Q: What does r2SCAN give for LaScRhSi$_2$ in I$\bar{4}$m2?
A: The ε″ (interband, 3 eV) is 15 and the ε″ (interband, 5 eV) is 9.3.

Task: estimate the r2SCAN result for AgBO$_2$ in I$\bar{4}$2d (calculated at 600 K).
Answer: 3rd-order/2nd-order force ratio in percent for thermal displacements with classical statistics 19, percent 4-phonon contribution to τ⁻¹ of heat-carrying phonons 18 and coherence contribution to lattice thermal conductivity in percent 19

Task: estimate the r2SCAN+rVV10 shifted to the HSE06 gap result for C20H28CuN10O8 in P-1.
Answer: direct absorption onset at α = 1 μm⁻¹ 5.75 eV, theoretical energy difference ΔE (absorption onset minus band gap) 1.50 eV, direct absorption onset at α = 10 μm⁻¹ 6.09 eV, α at 589 nm (direct transitions only) 0.00 per μm and ideal solar cell efficiency η (thickness L = 0.5 μm, direct absorption) 0.0 %

Q: What does r2SCAN give for the 151Eu Mössbauer spectrum of Eu2Co2GeC in Immm?
A: The Eu Mössbauer shift δ (w.r.t. EuF$_3$) is -6.6 mm/s, the Eu quadrupole coupling constant is 17.46 mm/s, the europium electric field gradient (V$_{zz}$) is 13.9 ×10²¹ V/m² and the asymmetry parameter of the electric field gradient at Eu is 0.56.

Task: estimate the r2SCAN result for Ce$_2$Pt$_2$Cd in P4/mbm.
Answer: volume dependence of the magnetic moment, ∂ln m/∂ln V 1.42 and bulk modulus 82.8 GPa

Task: estimate the r2SCAN result for CrNiIr in P2$_1$/m.
Answer: volume dependence of the magnetic moment, ∂ln m/∂ln V 3.20 and bulk modulus 216 GPa

Task: estimate the r2SCAN+rVV10 result for Rb$_5$CuP$_2$ in P6$_3$/mmc.
Answer: formation energy per atom -0.36 eV per atom

Task: estimate the r2SCAN+U result for Magnéli phase V$_5$O$_9$.
Answer: shear modulus 92 GPa

Task: estimate the r2SCAN with spin–orbit coupling result for Sr$_3$P$_4$ in Fdd2 (remark: The undoped crystal's own electrons and holes change the coefficient by 10 μV/K or more up to 10¹⁸ per cm³ at 900 K, and the second set's often at heavier doping and lower temperature too. Those values hang on the gap, and on giving electrons and holes the same relaxation time. r2SCAN usually makes a gap too narrow. HSE06 gives these bands a gap of 1.49 eV).
Answer: equilibrium electron-hole pair density of the undoped crystal at 600 K 6.5e+15 cm^-3 and equilibrium electron-hole pair density of the undoped crystal at 900 K 4.4e+17 cm^-3

Q: What does r2SCAN give for ReCoCu$_2$AuGe in P31m?
A: The formation energy per atom is 0.03 eV per atom.

Q: What does HSE06 give for Zn$_3$BeN$_2$O in P4/mmm (remark: without LO-TO splitting)?
A: The highest-frequency Γ mode without LO–TO splitting is 1309 cm-1.

Q: What does r2SCAN give for BaLaPd2Ga2 in P-3m1?
A: The ε″ (interband, 0.5 eV) is 68, the ε″ (interband, 0.75 eV) is 58, the ε″ (interband, 1 eV) is 33, the ε″ (interband, 1.25 eV) is 19, the ε″ (interband, 1.5 eV) is 14 and the ε″ (interband, 2 eV) is 8.0.

Q: What does r2SCAN give for La$_4$Cu$_6$MnS$_{10}$ in P$\bar{1}$ (calculated at 300 K)?
A: The phononic part of the thermal conductivity is 0.83 W m⁻¹ K⁻¹, the lattice thermal conductivity κ$_{pure}$ of isotopically pure material is 0.84 W m⁻¹ K⁻¹, the polycrystalline lattice thermal conductivity (100 nm grain size) is 0.73 W m⁻¹ K⁻¹, the lattice contribution to the thermal diffusivity is 0.42 mm²/s, the volumetric heat capacity at constant volume is 2.00 MJ/(m³ K) and the heat-capacity-weighted anharmonic phonon linewidth as a percentage of frequency is 7.8.

Q: What does r2SCAN+U give for MgSc$_2$VO$_6$ in P1?
A: The formation energy per atom is -3.30 eV per atom.

Task: estimate the r2SCAN result for NiTi4S8 in C2/m.
Answer: shear modulus 47 GPa and Young's modulus 113 GPa

Q: What does r2SCAN+U give for Fe$_3$(PO$_4$)$_2$(OH)$_2$ in P2$_1$/c?
A: The electron band mass is 19.00 m₀.

Task: estimate the r2SCAN result for Sc3AuN in C2/c.
Answer: nitrogen electric field gradient (V$_{zz}$) 0.11 ×10²¹ V/m², asymmetry parameter of the electric field gradient at N 0.31, N quadrupolar coupling magnitude 0.054 MHz and highest ν$_{NQR}$(N) 0.045 MHz

Q: What does SG4 give for Sr2SH2 in P-3m1?
A: The real refractive index (193 nm) is 2.094, the k at 193 nm is 1.442, the zero-frequency electronic refractive index (directional average) is 2.071 and the n$_e$ − n$_o$ is 0.007.

Task: estimate the r2SCAN result for HfIrZn in Cmcm.
Answer: formation energy per atom -0.82 eV per atom

Q: What does r2SCAN with HSE06 band edges give for antisite N on the Si sublattice in Ca$_5$Si$_2$N$_6$ in C2/m (4i site at (0.35, 0, 0.93)) (remark: further charges may be stable)?
A: The zero-phonon transition energy for hole capture by the q = 0 defect is 1.88 eV, the reorganization energy for hole capture by the q = 0 defect is 0.97 eV, the mean phonon energy of the q → q + 1 hole-capture transition with q = 0 is 82 meV, the lower-bound estimate of the Huang–Rhys parameter S for hole trapping in charge state 0 is 11.8, the classical activation barrier to radiationless hole capture at a centre of charge 0 is 0.21 eV and the vertical emission energy for radiative hole capture by the 0 state is 0.91 eV.

Q: What does HSE06 give for MgPb$_4$SSe$_4$ in I4/m?
A: The electron band mass is 0.21 m₀.

Q: What does r2SCAN+rVV10 with HSE06 band edges give for a substitutional Er impurity at the Ag site in ordered AgIn$_{0.5}$Ga$_{0.5}$Se$_2$ in I$\bar{4}$ (2a site (0, 0, 0), most favorable growth conditions for the defect) (remark: further charges may be stable)?
A: The defect formation energy with E$_F$ halfway between the VBM and CBM is 1.50 eV.

Task: estimate the HSE06 result for SrInAlS$_4$ in P4/nbm (using the SrGaAlS$_4$ cell parameters).
Answer: electron band mass 0.31 m₀

Q: What does HSE06 with spin–orbit coupling give for CaZnAs in C2/m?
A: The undoped conductivity σ divided by scattering time τ at 600 K is 0.0034 ×10¹⁸ per Ω m s and the undoped conductivity σ divided by scattering time τ at 900 K is 0.075 ×10¹⁸ per Ω m s.